Calculated properties

Task: estimate the PBE result for Ga3PAs2 [P3m1].
Answer: unit cell volume 138.2 Å³ and number of atoms in the cell 6

Q: What does SCAN give for NiSn [P63/mmc]?
A: The unit cell volume (Z = 2) is 67.15 Å³ and the volume per atom is 16.79 Å³.

Task: estimate the r2SCAN+U result for NiO6Sc3 [R-3].
Answer: unit cell volume (hexagonal axes, Z = 6) 675.6 Å³ and volume per atom 11.26 Å³

Q: What does LDA give for Cd2ZnS2Te [P3m1]?
A: The unit cell volume (6 atoms) is 147.9 Å³.

Task: estimate the PET-OMat-S (machine-learned potential) result for Cu2MgPt [P4/mmm].
Answer: unit cell volume 55.82 Å³, number of formula units Z 1 and volume per atom 13.95 Å³

Task: estimate the r2SCAN result for La2Pb3SiZn6 [P-6m2].
Answer: unit cell volume 270.7 Å³, number of formula units Z 1 and volume per atom 22.56 Å³

Task: estimate the r2SCAN result for rock-salt OZr.
Answer: unit cell volume (Z = 4) 95.76 Å³

Q: What does r2SCAN give for WRuCuAl [Pmmm]?
A: The unit cell volume is 55.80 Å³ and the number of formula units Z is 1.

Task: estimate the r2SCAN result for Nb3Co4B7 [Cmcm].
Answer: unit cell volume (Z = 4) 514.6 Å³

Task: estimate the r2SCAN+rVV10 result for K2O3Sn2 [R32].
Answer: unit cell volume (hexagonal axes, 21 atoms) 435.1 Å³ and volume per atom 20.72 Å³

Task: estimate the PET-MAD-S 1.6 (machine-learned potential) result for Rh6TaV [P4/mmm].
Answer: unit cell volume (8 atoms) 111.6 Å³

Task: estimate the PBEsol result for F10Fe2MgZn [C2] (remark: not the ground state).
Answer: unit cell volume 347.1 Å³, number of formula units Z 2 and volume per atom 12.40 Å³

Q: What does PET-OMAD-S+D3(BJ) (machine-learned potential) give for AlGa6InSb8 [F-43m]?
A: The unit cell volume (64 atoms) is 1810 Å³ and the volume per atom is 28.28 Å³.

Q: What does PBEsol give for Co3Cu5Ru4 [P3m1]?
A: The unit cell volume is 144.6 Å³, the number of atoms in the cell is 12 and the volume per atom is 12.05 Å³.

Task: estimate the r2SCAN+rVV10 result for WMoTeSeS2 [P3m1].
Answer: unit cell volume 245.0 Å³ and number of formula units Z 2

Q: What does r2SCAN+rVV10 give for In5Te6 [C2/m]?
A: The unit cell volume is 668.8 Å³ and the number of formula units Z is 2.